intermetallic TaMn4Zn (F-43m, cubic) by r²SCAN => cell volume per atom 13.3 Å³/atom
intermetallic V5Nb3 (P4/mmm, tetragonal) by PBEsol => cell volume per atom 14.7 Å³/atom
intermetallic Na6InSn2 (R-3m, rhombohedral) by r²SCAN => cell volume per atom 29.6 Å³/atom
MoRu2Ni (P-6m2), at 1.5 GPa by HSEsol => cell volume per atom 12.9 Å³/atom
hafnium tantalum germanide HfTa2Ge2 (P4/mbm, tetragonal) by HSE06 => cell volume per atom 17.1 Å³/atom
lead titanium oxide PbTi3O7 (P21/m, monoclinic) by GFN1-xTB (tight binding) => cell volume per atom 10.7 Å³/atom
intermetallic Mg2Ru2Sn (P4/mbm, tetragonal) by r²SCAN => cell volume per atom 18.3 Å³/atom
Ti4Sb2N (I4/mmm, tetragonal) by r²SCAN => cell volume per atom 17.2 Å³/atom